Compound; Space group; Case; experimental value; Theory; Result
Au2 Cr1 O2; P3̄m1, #164; -0.5% biaxial strain in the (0001) plane; -; PBEsol+DMFT; "maximum long-time d-shell magnetic moment in the paramagnetic phase 2.823 μ_B; max. instantaneous d moment 3.002 μ_B"
aluminum arsenide; -; -; -; AMSET without the carriers' screening of phonons (r2SCAN's bands fitted to HSE06's, with spin-orbit coupling); "μn at 600 K from AMSET 123 cm² V⁻¹ s⁻¹; n-type PF_max at 600 K calculated with AMSET 26.2 μW/(cm K²); n-type Seebeck coefficient S (10¹⁹ cm⁻³, 600 K, AMSET) -344 uV/K; peak dimensionless figure of merit for electron carriers at 600 K with an assumed phonon thermal conductivity κph 0.93; AMSET-calculated n-type mobility at 600 K along the axis with the second-highest mobility 123 cm² V⁻¹ s⁻¹; Fröhlich scattering rate for electrons in the pristine material at 600 K 36.8 per ps"
C1 P2 Ti4; Pbam, #55; -; -; r2SCAN meta-GGA; "C_abs/V of a small sphere in water (400–700 nm) 15 μm²/μm³; C_abs/V of a small sphere in water (700–1350 nm) 6.6 μm²/μm³"
YAlO3; Pnma; -; formation enthalpy = -1813.4 kJ/mol (perovskite, 298 K); r2SCAN+rVV10; formation energy per atom -3.71 eV per atom
NaLa6OsI12; R-3; (10-11) surface, ending in half a plane of Na over I, from the bulk band edges; -; r2SCAN+rVV10; surface electron affinity 3.20 eV
Na3Y2TiTe6; C2/m; -; -; r2SCAN+rVV10; Ti spin moment magnitude (with SOC) 0.93 μ_B
BaAuInGe2; I4mm; -; -; r2SCAN meta-GGA; "reflectance (λ = 450 nm) 47 %; reflectance (λ = 550 nm) 56 %; reflectance (λ = 633 nm) 59 %; reflectance (λ = 650 nm) 60 %"
titanium nitride bromide; R3̄m, #166; -; -; MACE-MPA-0+D3(BJ) (machine-learned potential); "Hill-averaged shear modulus GH 15.76 GPa; Hill Young's modulus EH 42.83 GPa; single-crystal elastic constant C11 127.5 GPa; single-crystal elastic constant C12 60.86 GPa; single-crystal elastic constant C13 17.88 GPa; single-crystal elastic constant C33 59.84 GPa"
Ga6 Mg1 Ru5; Immm, #71; -; -; r2SCAN meta-GGA; "real part of the dielectric function at 633 nm 0.38; imaginary relative permittivity (2nk) at 633 nm 20"
Fe5 P3 Zr1; Pnma, #62; (101) slab, P termination above Fe and ZrP and, on the other side, ZrFe termination above FeP; -; r2SCAN meta-GGA; "surface energy γ̄ (mean of top and bottom surfaces) 1.93 J m-2; isotropic part of the mean tensile surface stress -0.2 N/m"
Ag2 Ge1 In2 O6; C2/m, #12; -; -; r2SCAN meta-GGA; C46 1.4 GPa
K2LiCdF6; Fm-3m; -; -; r2SCAN meta-GGA; "unscreened Drude plasma energy 1.05 eV; first (lowest) plasmon energy 0.71 eV; above-plasmon transparency window width 0.16 eV; solar absorptance of an opaque sample 82 %; visible transmittance T_vis at a film thickness of 10 nm 87 %; average interband contribution to Im(ε) in the 800–2500 nm range 2.9"